DFT results

According to DFT-r2SCAN, Gd₄PdGa₁₂ (Im-3m) has a V/N of 18.8 Å³/atom.
According to DFT-r2SCAN, Ca3MgAg4 (P4/mmm) has an avg. Bader vol. (Ca) of 14.6 Å3, an avg. Bader vol. (Mg) of 8.4 Å3 and an avg. Bader vol. (Ag) of 33.6 Å3.
According to DFT-r2SCAN, K2ZnP2O7 (P42/mnm) has a me* (∥ ab) of 0.46 mₑ and an effective electron mass in the c direction of 0.66 mₑ.
At the DFT-r2SCAN level, Ca₂Nb₂O₇ (C2/m) shows a shear modulus μ of 30.4 GPa, an elastic modulus of 82.1 GPa, a negative ratio of transverse to axial strain of 0.35, a density of 3.57 g/cm3, a bulk modulus (K) of 87.2 GPa and a universal anisotropy of 1.6. In the lab, Ca2Nb2O7 (phase not stated) shows a density of 4.39 g/cm³.
At the DFT-r2SCAN level, Zr₃N (R-3c) shows a second-order elastic constant C11 of 228 GPa, a second-order elastic constant C12 of 99.9 GPa, a second-order elastic constant C13 of 92.3 GPa, a second-order elastic constant C33 of 234 GPa, a second-order elastic constant C44 of 75.8 GPa and a second-order elastic constant C14 of -13.1 GPa.
At the r2SCAN+rVV10 shifted to the HSE06 gap level, KVS₂ (C2/c) shows a calculated E_onset − Eg of 0.01 eV, an absorption threshold for vertical transitions at α = 10 μm⁻¹ of 2.00 eV and a photovoltaic efficiency limit of a 0.5 μm film from direct optical transitions of 23.4 %.
According to DFT-r2SCAN, ZnGa₂TeS₃ (P1) has a mean Bader charge on zinc atoms of 0.87 e, a mean Bader charge on gallium atoms of 1.16 e, a mean Bader charge on tellurium atoms of -0.44 e and a mean Bader charge on sulfur atoms of -0.92 e.
According to DFT-r2SCAN, TmMgIn (P-62m) has an imaginary part of the dielectric constant due to interband transitions at 0.5 eV of 23, an imaginary part of the dielectric constant due to interband transitions at 0.75 eV of 28, an imaginary part of the dielectric constant due to interband transitions at 1 eV of 40, an imaginary part of the dielectric constant due to interband transitions at 1.25 eV of 39, an imaginary part of the dielectric constant due to interband transitions at 1.5 eV of 43 and an imaginary part of the dielectric constant due to interband transitions at 2 eV of 27.
According to r2SCAN + spin-orbit coupling, p-type transport in SrYAgTe₂S (Cmcm) (remark: The undoped crystal's own electrons and holes change the coefficient by 10 μV/K or more up to 10¹⁸ per cm³ at 900 K, and the second set's often at heavier doping and lower temperature too. Those values hang on the gap, and on giving electrons and holes the same relaxation time. r2SCAN usually makes a gap too narrow. HSE06 gives these bands a gap of 1.39 eV) has a S (900 K, doping 1e+18 cm⁻³) of 612 μV K⁻¹, a S (900 K, doping 1e+19 cm⁻³) of 426 μV K⁻¹, a S (900 K, doping 1e+20 cm⁻³) of 236 μV K⁻¹ and a S (900 K, doping 1e+21 cm⁻³) of 83 μV K⁻¹.
At the DFT-r2SCAN level, Gd7Rh3 (P63mc) shows a net magnetization of 5.36 μB per atom.
At the DFT-r2SCAN level, a SrLa₂Al₃O₉(21-31) slab (P-3m1) shows a γ_surf of 1.42 J m-2.
According to r2SCAN+U, CuAl₂O₄ (I4₁/amd) has an E above hull of 42 meV per atom and a density of 4.61 g/cm3. As measured, CuAl2O4 (Fd-3m) has a density of 4532 kg/m³ (293 K).
According to r2SCAN, harmonic, Cu₂ZnAl (Pmm2) has a r2SCAN wavenumber of the lowest Γ-point optical phonon (negative when imaginary) of 137 cm^-1, a highest zone-centre mode frequency from r²SCAN, neglecting LO–TO splitting of 302 cm^-1, a lowest wavenumber of the cell-doubling phonons calculated with r2SCAN (negative if imaginary) of -58 cm^-1, a frequency of the most unstable phonon mode from r2SCAN (negative, or 0 if all modes are stable) of -58 cm^-1 and a maximum phonon frequency (r2SCAN) of 328 cm^-1.
According to r2SCAN + spin-orbit coupling, n-type carriers in Sr₂InTaO₆ (C2/m) has a max. power factor/τ (T = 300 K) of 5.7 ×10¹⁰ W/(m K² s), a max. power factor/τ (T = 600 K) of 11 ×10¹⁰ W/(m K² s) and a max. power factor/τ (T = 900 K) of 16 ×10¹⁰ W/(m K² s).
According to DFT-r2SCAN, Hf₃Cd₂B₄ (P-3m1) has a Wulff-averaged surface energy of 1.60 J m-2, a fractional area of the dominant set of symmetry-equivalent faces on the Wulff polyhedron of 47 %, a flatness of the Wulff construction of 2.14, an elongation ratio of the Wulff shape of 1, a Wulff crystal sphericity of 0.84 and an energy of formation for a particle 5 nanometres in size of -0.528 eV/atom.
According to PBE0, CsSbCl₆ (R-3m) has a calculated energy band gap of 3.91 eV.
According to DFT-r2SCAN, a neutral Te vacancy (site 2 of 2) in Pb7S2Se2Te3 (C2/m) (42-atom cell) has an average nearest-neighbor outward relaxation at the defect site of -0.147 angstrom and a maximum displacement of a host atom from its unrelaxed position of 0.157 angstrom.
At the DFT (LDA) level, L12 Fe3Pt (Pm-3m) shows a net magnetization of 2.02 μB per atom. Measurements on it find a saturation moment per atom of 2.2 μB (Cu3Au (L1_2) type, ordered, extrapolated to 0 K, magnetization).
According to DFT-r2SCAN, Tl₂PbCr₂O₈ (R-3m) has a DOS effective mass md* of the conduction band of 4.0 mₑ, a NC (300 K) of 2e+20 cm⁻³, a CB1–CB2 separation of 0.00 eV, an effective hole mass of 2.2 mₑ, an effective hole mass for density of states calculations of 6.3 mₑ and an effective density of states for holes at T = 300 K of 4e+20 cm⁻³.
At the DFT-r2SCAN level, B37N35 (Pm) shows a net magnetization of 0.00 μB per atom.
At the r2SCAN+D3(BJ) level, HfPt₃S₈ (P-3m1) (+3% (0001) biaxial strain, out-of-plane dimension fixed) shows a minimum optical phonon frequency ω_min at the Γ point (imaginary modes negative) of 17.02 cm^-1.
According to DFT-r2SCAN, Ni₈Sn₂Sb (Immm) has a Ni 3d electron count per atom (filled states) of 8.9, a normalized first moment of the occupied Ni 3d projected density of states about EF of -1.85 eV, a Sn 5s electron count per atom (filled states) of 1.4, a normalized first moment of the occupied Sn 5s projected density of states about EF of -8.43 eV, a Sn 5p electron count per atom (filled states) of 3.0 and a normalized first moment of the occupied Sn 5p projected density of states about EF of -4.04 eV.
According to r2SCAN+D3(BJ), Ag8CuSn3 (P3m1) (at 1 GPa) has a density of 9.527 g/cm3, a ⟨dNN⟩ of 2.833 angstrom, a minimum distance from Cu to its nearest neighbors of 2.621 angstrom, a maximum first-shell Cu–neighbour separation r_max of 2.627 angstrom and a relative volume variation of -1.385 %.
At the DFT-r2SCAN level, EuY₂UN₄ (P2₁/m) shows a Eu spin moment magnitude (with SOC) of 6.39 μB and a net μ_spin (SOC) of 8.14 μB per formula unit.
At the DFT-r2SCAN level, NiCuSn₂ (P2₁/m) shows an imaginary part of the dielectric constant due to interband transitions at 3 eV of 16 and an imaginary part of the dielectric constant due to interband transitions at 5 eV of 7.6.
At the DFT-r2SCAN level, Co_Ni (next to 1 Pt and 7 Si) in PtNi₃Si₅ (P3m1) (1 out of 12) shows a DOS near EF (about ±0.4 eV) of 0.280 states/eV per atom.
At the r2SCAN+U level, NaMnZr₂F₁₁ (C2/m) shows a mean Bader charge on sodium atoms of 0.92 e, a mean Bader charge on manganese atoms of 1.70 e, a mean Bader charge on zirconium atoms of 2.90 e and a mean Bader charge on fluorine atoms of -0.77 e.
At the DFT-HSE06 level, Ir₃Ge (Fm-3m) shows a calculated energy band gap of 0.00 eV.
At the r2SCAN with HSE06 band edges level, Niᵢ in cubic diamond (C) (remark: further charges may be stable) shows an unpaired-spin count for q = +1 of 1 and an unpaired-spin count for q = 0 of 0.00.
At the r2SCAN+U level, CaMn₂O₂(PO₄)₂ (Fddd) shows a bulk-to-shear modulus ratio of 1.60, a speed of sound (longitudinal) of 8.15 km/s, a vt of 4.76 km/s, an average acoustic velocity of 5.28 km/s, a Debye temperature TD of 717 K and a minimal lattice thermal conductivity (k_min) of 2.0 W m-1 K-1.
According to DFT-r2SCAN, TiSn9O20 (C2/m) (at 600 K) has a lattice component of thermal conductivity (κl) of 11 W m-1 K-1, a lattice thermal conductivity κl in the absence of isotopic disorder of 11 W m-1 K-1, a lattice thermal conductivity including grain-boundary scattering (100 nm grains) of 7.7 W m-1 K-1, a lattice contribution to the thermal diffusivity of 3.5 mm²/s, an isochoric volumetric heat capacity of 3.19 MJ/(m³ K) and a heat-capacity-weighted mean anharmonic linewidth relative to frequency (%) of 2.3.
According to r2SCAN+rVV10 shifted to the HSE06 gap, K₄Os₂OCl₁₀ (I4/mmm) has an absorption threshold for vertical transitions at α = 10 μm⁻¹ of 2.05 eV.